* Tl₂Hg₂Sm₃Na₂ [I4/mmm]: r²SCAN volume of the conventional unit cell (Z = 2) 500.2 Å³
* RbHg₄P₂Bi [R-3m]: r²SCAN volume of the conventional unit cell (hexagonal axes) 692.9 Å³, number of formula units Z 3, volume per atom 28.87 Å³
* ZnAg₂GeTe₄ [I-4]: r2SCAN+rVV10 volume of the conventional unit cell 479.5 Å³, number of atoms in the cell 16
* alpha-cristobalite SiO₂: non-SCC DFTB (tight binding) volume of the conventional unit cell (12 atoms) 162.2 Å³
* Cd4S3Te [Pm]: vdW-DF3-opt2 volume of the conventional unit cell (8 atoms) 221.6 Å³, volume per atom 27.70 Å³
* Mo₈W₃V [Immm]: r²SCAN volume of the conventional unit cell (24 atoms) 372.2 Å³, volume per atom 15.51 Å³
* MgSbS2Br [C2/m]: GGA-PBEsol volume of the conventional unit cell (20 atoms) 454.8 Å³
* Ga₄Pt₂Ir₂Y₃ [Immm]: GGA-PBE volume of the conventional unit cell 420.2 Å³, number of formula units Z 2
* Ga₂MnSe₄ [I-42m]: r²SCAN volume of the conventional unit cell 349.3 Å³, number of atoms in the cell 14
* tetragonal YOCl [P4/nmm]: SevenNet-l3i5+D3(BJ) (machine-learned potential) volume of the conventional unit cell (6 atoms) 100.6 Å³
* Nd₂SrSe₄ [I-42d]: r2SCAN+rVV10 volume of the conventional unit cell 729.1 Å³, number of formula units Z 4
* NbTa₂Si [Ama2]: PET-MAD-S 1.6 (machine-learned potential) volume of the conventional unit cell 266.8 Å³, number of formula units Z 4, volume per atom 16.68 Å³